Computed values

Ga$_{7}$PSb$_{6}$ in I$\bar{4}$m2; SevenNet-0 (machine-learned potential); bulk modulus: 44 GPa
R3m molybdenum disulfide (0001)/P6$_{3}$mc zinc oxide (0001)A; r2SCAN+rVV10 with HSE06 band edges; valence offset (film less substrate): 0.119 eV; conduction offset (film less substrate): -0.992 eV
CuSi$_{3}$Th$_{2}$ in P$\bar{6}$m2; DFT (r2SCAN); unscreened plasma energy of free electrons: 4.37 eV; least unscreened plasma energy over polarisations: 2.65 eV; lowest plasmon: 15.46 eV; sunlight absorbed by an opaque piece: 40 %; daylight through a 10 nm film: 20 %; width of hyperbolic range: 0.00 eV
Ba4RhCu2Zn in P-6m2; r2SCAN+rVV10; interband ε2 (3 eV): 4.9; interband ε2 (5 eV): 2.5
BaInRh in C2/m; DFT (r2SCAN); energy of formation: -0.51 eV/atom
CaPdPt$_{2}$Si$_{2}$ in P$\bar{3}$m1; DFT (r2SCAN); interband ε2 (0.5 eV): 23; interband ε2 (0.75 eV): 32; interband ε2 (1 eV): 28; interband ε2 (1.25 eV): 15; interband ε2 (1.5 eV): 13; interband ε2 (2 eV): 10
NaLa2TlSe3S in C2/m, C2/m order with 50% unlike pairs; PET-MAD-S 1.6 (machine-learned potential); bulk modulus: 36 GPa
C4H10CaN2O10 in C2/c, electrons; HSE06 with spin–orbit coupling (remark: The electrons are so heavy that they may hop rather than move in bands, which the calculation assumes); highest power factor over relaxation time (300 K): 5.2 ×10¹⁰ W/(m K² s)
Co$_{2}$CuZr$_{2}$ in Immm; DFT (r2SCAN); bulk modulus: 145 GPa
Pd$_{4}$Si$_{2}$Sr$_{3}$ in C2/m; DFT (r2SCAN); field gradient Vzz (Si): 2.75 ×10²¹ V/m²; field gradient's asymmetry (Si): 0.00
LiEuAs2O7 in P1; DFT (r2SCAN); energy above hull: 71 meV/atom; cohesive energy: 4.64 eV/atom; density: 4.39 g/cm³
Pa-3 PtP2(100) on P4mm BaTiO3(100); r2SCAN+rVV10; work of separation: 1.06 J/m²; shortest distance across: 1.63 Å; interface dipole: 1.15 eV
AuNi$_{2}$Pt$_{8}$ in C2/m; DFT (r2SCAN); volume: 14.8 Å³/atom
SiTe$_{3}$Tl$_{2}$ in P2$_{1}$/c; r2SCAN+rVV10; volume: 32.4 Å³/atom
Ge3As6S in P21/m; r2SCAN+rVV10; volume: 25.4 Å³/atom
Br$_{8}$MnPb$_{3}$ in C222; r2SCAN+U+rVV10; band centre from the valence band top (filled shells, Br 4p): -2.10 eV
MoNb$_{3}$S$_{8}$ in R3m, -1.5% biaxial strain in the (0001) plane; rVV10; lowest optical phonon at the zone centre (negative if imaginary): 75.82 cm⁻¹
HfO2 in P-62m, no spin; DFT (r2SCAN); energy of formation: -3.69 eV/atom; vs expt.: HfO2 (phase not stated): formation enthalpy = -1140 kJ/mol
BrF$_{2}$I$_{3}$Na$_{2}$ in I4mm; DFT (r2SCAN); elastic constant C44: 5.70 GPa
ML tungsten diselenide in contact with ruthenium aluminide (110); r2SCAN+rVV10; unrelaxed work of separation: 1.16 J/m²; spacing: 2.57 Å; work function of the contact: 4.85 eV; change of vacuum level on adding the sheet: -0.545 eV
Ir$_{5}$V in Cmmm; DFT (r2SCAN); width of the hyperbolic range of photon energy: 0.00 eV; chroma C*: 1; lightness L*: 87.1; redness a*: 1; yellowness b*: -1; least plasma energy over polarisations: 4.58 eV
Al$_{4}$CuIr$_{3}$ in P4/mmm; hybrid DFT (HSE06); calculated band gap: 0.00 eV
ordered Cd$_{0.4}$Hg$_{0.6}$Te in Cm; DFT (r2SCAN); lattice constant a: 8.035 Å; lattice constant b: 23.23 Å; lattice constant c: 4.654 Å
Co$_{2}$MoRh in Ama2; DFT (r2SCAN); volume: 12.5 Å³/atom
CoSc$_{2}$Sn$_{2}$ in I4$_{1}$/amd; DFT (r2SCAN); colour CIELAB (L*): 76; colour CIELAB (a*): 0.00; colour CIELAB (b*): 0.00; colour CIELAB (C*): 0.00
Ag$_{2}$BInSe$_{4}$ in I$\bar{4}$, neutral missing In atom, In-rich; DFT (r2SCAN); unrelaxed formation energy: 3.94 eV; change of net moment: 1 μB
Ba$_{2}$Ni$_{2}$PSn in Cmc2$_{1}$; DFT (r2SCAN); density: 5.79 g/cm³; energy above competing phases: 70 meV/atom; cohesive energy: 4.06 eV/atom; states at Fermi level: 0.42 per eV per atom
Ag$_{2}$La$_{5}$Sn in I4/mcm; DFT (r2SCAN); plasma frequency: 1.90 eV; rms Fermi velocity: 2.06 ×10⁵ m/s; resistivity times mean free path: 31.2 ×10⁻¹⁶ Ω m²; lowest plasma frequency: 1.82 eV; highest plasma frequency: 1.95 eV; resistivity times mean free path along best axis: 30.6 ×10⁻¹⁶ Ω m²
BaPt2Al2 in P21/c; DFT (r2SCAN); plasma frequency: 2.50 eV; rms Fermi velocity: 3.57 ×10⁵ m/s; resistivity times mean free path: 30.2 ×10⁻¹⁶ Ω m²; lowest plasma frequency: 1.95 eV; highest plasma frequency: 3.05 eV; resistivity times mean free path along best axis: 23.2 ×10⁻¹⁶ Ω m²
BaS$_{4}$SnSr$_{2}$ in Cm; r2SCAN+rVV10; net moment: 0.00 μB/atom
double perovskite FeMn$_{2}$O$_{6}$Sb; r2SCAN+U; field gradient Vzz (Mn): -4.15 ×10²¹ V/m²; field gradient's asymmetry (Mn): 0.25; quadrupole coupling size (Mn): 33.1 MHz; highest NQR line (Mn): 9.83 MHz; field gradient Vzz (Fe): 3.60 ×10²¹ V/m²; field gradient's asymmetry (Fe): 0.35
O$_{8}$S$_{2}$TlTm in C2/m; DFT (r2SCAN); electron density of states mass: 0.71 m_e; effective density of conduction states at 300 K: 1.5e+19 per cm³; distance to the next conduction band: 0.67 eV